Crystal, Space group, Theory, Plasma frequency [eV], RMS Fermi velocity [×10⁵ m/s], ρλ [×10⁻¹⁶ Ω m²], Plasma frequency along the direction where it is lowest [eV], Plasma frequency along the direction where it is highest [eV], ρ × λ (best axis) [×10⁻¹⁶ Ω m²]
La2AgAl3Ge4, "P-4m2, no. 115", r²SCAN, 4.99, 8.24, 17.3, 1.81, 5.97, 12.2
HfZrFeSi2, "C2/m, no. 12", r²SCAN, 1.96, 2.25, 31.4, 1.70, 2.23, 26.0
SrCoGa4, "Pmma, no. 51", r²SCAN, 3.70, 5.32, 20.3, 3.15, 4.12, 17.1
MgZn5Al, "Pnma, no. 62", r²SCAN, 4.98, 7.99, 17.0, 4.49, 5.34, 15.3